Simulation summary

compound; symmetry; theory; remark; result
Hg3NF3; Pm-3m, #221; PBEsol; -; "unit-cell volume 109.8 Å³; number of formula units Z 1; volume per atom 15.69 Å³"
CaUSn6; Fm-3m; PBE; -; "unit cell volume 825.9 Å³; number of formula units Z 4; volume per atom 25.81 Å³"
CBiO3; R-3m, #166; SevenNet-l3i5+D3(BJ) (machine-learned potential); -; "volume of the unit cell (hexagonal axes) 408.0 Å³; number of atoms in the cell 30"
Cs2CaCl4; I4/mmm; PBEsol+D3; -; unit-cell volume (14 atoms) 477.0 Å³
In2AlGaN3As; Pm, #6; PBEsol; -; unit cell volume (8 atoms) 123.8 Å³
Pm3Er; P6_3/mmc, #194; r2SCAN; -; cell volume V (Z = 4) 536.0 Å³
Si2GeC; P-4m2, #115; r2SCAN; -; conventional cell volume (Z = 1) 60.27 Å³
zinc-blende CdSe; F-43m, #216; r2SCAN; doubtful; unit cell volume (Z = 4) 231.3 Å³
Rb3PdO2; Pnnm; r2SCAN+rVV10; -; unit cell volume (12 atoms) 293.4 Å³
BaCuSi2O6; I4/mmm; r2SCAN; -; cell volume (Z = 4) 555.6 Å³
AgInI4; I-4, #82; r2SCAN; -; unit cell volume (Z = 2) 519.6 Å³
Mg10SeSTe8; C222, #21; r2SCAN; -; "cell volume V 1264 Å³; number of atoms in the cell 40"
Co2CuPtPd2Si6; Pm, #6; MACE-MPA-0 (machine-learned potential); doubtful: the cells may differ in a second way, such as a distortion that only some of them made, so their differences needn't come from the stated change; "unit cell volume 172.8 Å³; number of atoms in the cell 12"
MoMnGaC; P-3m1, #164; HISS; doubtful; "conventional cell volume 102.5 Å³; number of atoms in the cell 8; volume per atom 12.81 Å³"
Fe2CrO3F3; R-3, #148; r2SCAN+U; -; "conventional cell volume (hexagonal axes, 108 atoms) 1253 Å³; volume per atom 11.60 Å³"
ZrSi; Fm-3m, #225; MS2; -; "cell volume 156.4 Å³; number of formula units Z 4"